## Cs3AuC4N4 in R3c
HSE06 results
cell volume (hexagonal axes, 72 atoms): 1920 Å³

## copper indium ditelluride (CuInTe2) in No. 160
PET-MAD-S 1.6 (machine-learned potential) results
cell volume (hexagonal axes): 361.7 Å³
number of formula units Z: 3

## tantalum tungsten chromium carbide TaWCrC in No. 187
PBE results
cell volume (16 atoms): 210.3 Å³

## infinite-layer SrCuO2
r²SCAN results
cell volume: 52.64 Å³
number of atoms in the cell: 4

## W2MoTe2S4 in P-6m2
r2SCAN+rVV10 results
cell volume: 188.5 Å³
number of atoms in the cell: 9

## magnesium copper tin telluride MgCu2SnTe4 in No. 121
PET-OMat-S (machine-learned potential) results
cell volume (16 atoms): 490.9 Å³

## dimolybdenum nitride (Mo2N) in No. 59
LDA results
cell volume: 69.42 Å³
number of formula units Z: 2

## Sc3RuIr2Al3 in P-62m
PBEsol results
cell volume: 147.4 Å³
number of formula units Z: 1
volume per atom: 16.37 Å³

## tantalum boride Ta3B in No. 26
r²SCAN results
cell volume: 937.6 Å³
number of formula units Z: 16

## Al1 B3 N4 in No. 38
MS1 results
cell volume: 117.2 Å³
number of atoms in the cell: 16

## Bi1 Ca16 Sb1 Si3 Te7 in No. 1
r²SCAN results
cell volume (28 atoms): 830.8 Å³

## 1T-SnSSe
PBE+D3(BJ) results
cell volume (3 atoms): 72.08 Å³
volume per atom: 24.03 Å³

## As1 Ga1 O6 Ti1 in No. 14
r2SCAN+rVV10 results
cell volume (36 atoms): 350.3 Å³
volume per atom: 9.730 Å³

## trigonal BaSi2 in P-3m1
LDA results
cell volume (Z = 1): 72.04 Å³

## lithium zinc selenide Li2ZnSe2 in No. 156
r²SCAN results
cell volume: 95.60 Å³
number of atoms in the cell: 5

## cesium manganese chromium bromide CsMnCrBr6 in No. 216
r2SCAN+U+rVV10 results
cell volume: 1126 Å³
number of formula units Z: 4
volume per atom: 31.28 Å³

## tetrasodium silicate (Na4SiO4) in No. 88
r²SCAN results
cell volume (Z = 4): 598.7 Å³

## Rh5CdZnIn37 in P4
r²SCAN results
cell volume (Z = 1): 1057 Å³

## nickel boride Ni3B2 in No. 12
PBEsol results
cell volume: 83.36 Å³
number of atoms in the cell: 10

## O11 Te4 Yb2 in No. 15
r²SCAN results
cell volume (68 atoms): 967.0 Å³

## In2 Mg2 S3 Te2 in No. 164
MACE-MPA-0+D3(BJ) (machine-learned potential) results
cell volume (Z = 1): 232.6 Å³

## Zr2CSi in Pmmn
r²SCAN results
cell volume: 130.2 Å³
number of atoms in the cell: 8

## Mg-Y-Pd compound MgYPd in No. 189
PET-MAD-S 1.6 (machine-learned potential) results
cell volume (9 atoms): 196.1 Å³

## Ge1 O4 Sn1 in No. 65
r²SCAN results
cell volume: 128.6 Å³
number of atoms in the cell: 12

## La-Zr-Zn compound La2Zr3Zn2 in No. 160
r²SCAN results
cell volume (hexagonal axes): 520.6 Å³
number of formula units Z: 3
volume per atom: 24.79 Å³

## copper zinc scandium sulfide CuZn2ScS4 in No. 160
r²SCAN results
cell volume (hexagonal axes): 462.0 Å³
number of atoms in the cell: 24

## manganese metatitanate-I
SevenNet-0 (machine-learned potential) results
cell volume (hexagonal axes, Z = 6): 337.5 Å³
volume per atom: 11.25 Å³

## chalcopyrite CuBS2
PBEsol results
cell volume: 220.5 Å³
number of formula units Z: 4
volume per atom: 13.78 Å³

## Ba3 Br2 S4 in No. 15
r2SCAN+rVV10 results
cell volume (36 atoms): 1113 Å³

## rubidium hexafluoroiridate(V) (RbIrF6) in No. 166
r2SCAN+rVV10 results
cell volume (hexagonal axes): 374.5 Å³
number of formula units Z: 3

## gallium nitride Ga5N4 in No. 166
r2SCAN+D3(BJ) results
cell volume (hexagonal axes, Z = 3): 276.6 Å³
volume per atom: 10.24 Å³

## Al3As2Sb in I-4m2
LDA results
cell volume (Z = 2): 290.9 Å³